First-principles data

We ran r2SCAN+rVV10 on a 2D form of monoclinic SnMoS<sub>2</sub>Se<sub>2</sub> [Pm] (1-layer-thick film) and found that its cleavage energy E<sub>cl</sub> is 0.37 J/m^2.